Q: What does DFT-r2SCAN give for the (118) surface of Fe4Pt (space group I4/mmm)?
A: The workfunction is 4.13 eV.

Task: estimate the DFT-r2SCAN result for a (100)-oriented surface of Al2Au3Sr (space group Pnma) (outermost layer Au, subsurface Sr).
Answer: workfunction 3.19 eV

Task: estimate the DFT-PBEsol result for a (110)-oriented surface of Au4Ni (space group I4/m) (d_slab = 8.9 Å).
Answer: workfunction 5.20 eV

Q: What does DFT-r2SCAN give for a (001)-oriented surface of CuMg2 (space group Fddd) (outermost layer 2 Mg, subsurface Mg)?
A: The workfunction is 3.93 eV.

Q: What does MS-B86bl give for the (11-20) surface of Zr2Sn (space group P63/mmc) (10.0 Å film)?
A: The workfunction is 3.92 eV.

Task: estimate the DFT-PBEsol result for a (100)-oriented surface of Ni2LaSi2 (space group P4/nmm) (d_slab = 8.1 Å).
Answer: workfunction 3.86 eV

Q: What does DFT-PBEsol give for a (100)-oriented surface of Ag2Pd3Pt (space group P2_1/m) (d_slab = 7.9 Å)?
A: The workfunction is 5.28 eV.

Task: estimate the DFT-r2SCAN result for a (331)-oriented surface of In2Sc6N (space group Fm-3m).
Answer: workfunction 3.57 eV

Q: What does DFT-r2SCAN give for the (103) surface of V2Ru (space group I4/mmm) (ending in V2Ru over V2Ru)?
A: The workfunction is 4.67 eV.

Task: estimate the DFT-r2SCAN result for a (10-10)-oriented surface of Al3Ga2IrSc3 (space group P-62m) (d_slab = 17.2 Å).
Answer: workfunction 3.62 eV

Q: What does DFT-r2SCAN give for a (101)-oriented surface of Ga3Pt4La2 (space group Cmce)?
A: The workfunction is 3.83 eV.

Task: estimate the DFT-r2SCAN result for a (110)-oriented surface of Sc5BSe4 (space group I4/m) (outermost layer Se, subsurface Sc).
Answer: workfunction 3.18 eV

Q: What does DFT-r2SCAN give for a (10-11)-oriented surface of Cr3NiAg2Se8 (space group R-3m) (outermost layer Ag, subsurface 3 Se)?
A: The workfunction is 5.80 eV.

Q: What does DFT-r2SCAN give for a (100)-oriented surface of CrV12Si3 (space group Pmmm) (outermost layer a half-occupied layer of V, subsurface V4Si2)?
A: The workfunction is 3.86 eV.

Task: estimate the DFT-r2SCAN result for a (001)-oriented surface of V8BaO16 (space group P-1) (outermost layer a half-occupied layer of O, subsurface Ba).
Answer: workfunction 3.71 eV

Task: estimate the DFT-r2SCAN result for a (0001)-oriented surface of CrScC2 (space group P6_3/mmc).
Answer: workfunction 3.37 eV

Q: What does DFT-r2SCAN give for the (130) surface of Ba7Al4Ge9 (space group Fmm2)?
A: The workfunction is 3.34 eV.

Task: estimate the DFT-PBEsol result for a slab model of the (10-10) surface of SnAgLu (t ≈ 8 Å, outermost Ag atoms replaced with Cu).
Answer: workfunction 4.55 eV

Task: estimate the DFT-r2SCAN result for a (10-11)-oriented surface of Bi2AuNi (space group P-3m1) (outermost layer a half-occupied layer of Ni, subsurface Bi).
Answer: workfunction 4.36 eV

Task: estimate the DFT-r2SCAN result for the (001) surface of BaMg2Pt2 (space group I4/mmm) (ending in Ba over Pt).
Answer: workfunction 2.32 eV

Q: What does DFT-r2SCAN give for a (021)-oriented surface of Co2FeB (space group Pnma)?
A: The workfunction is 4.61 eV.

Task: estimate the DFT-HSE06 result for a (101)-oriented surface of Al5Ni4Rh (space group P4/mmm) (d_slab = 8.5 Å).
Answer: workfunction 4.22 eV

Task: estimate the DFT-PBEsol result for the (110) surface of CoCuAl2 (space group Fm-3m) (8.2 Å film).
Answer: workfunction 4.76 eV

Q: What does DFT-r2SCAN give for a (001)-oriented surface of Ir5Y2B4 (space group Fmmm) (outermost layer YB2, subsurface 2 Ir)?
A: The workfunction is 3.06 eV.

Q: What does DFT-r2SCAN give for a (10-14)-oriented surface of YbNaS2 (space group R-3m) (outermost layer S, subsurface NaYb)?
A: The workfunction is 5.21 eV.

Task: estimate the r2SCAN+rVV10 result for a (01-12)-oriented surface of InScTe2 (space group R3m) (outermost layer a half-occupied layer of In, subsurface Te).
Answer: workfunction 4.23 eV

Task: estimate the DFT-r2SCAN result for a (001)-oriented surface of AuMg2 (space group P4/nmm).
Answer: workfunction 3.63 eV

Q: What does DFT-PBEsol give for a (010) film of BaSr2FeO5 (about 12 Å thick (on the ordered crystal's own axes)) (remark: doubtful)?
A: The workfunction is 3.56 eV.

Task: estimate the DFT-r2SCAN result for the (31-1) surface of Pt8Si2B (space group C2/m).
Answer: workfunction 5.22 eV

Task: estimate the DFT-r2SCAN result for a (0001)-oriented surface of K2H (space group P-3m1).
Answer: workfunction 3.01 eV

Q: What does r2SCAN+rVV10 give for the (110) surface of Ta4Nb4Ru (space group I4/mmm)?
A: The workfunction is 4.82 eV.

Q: What does DFT-r2SCAN give for a (31-2)-oriented surface of NbTi4N5 (space group C2/m)?
A: The workfunction is 2.83 eV.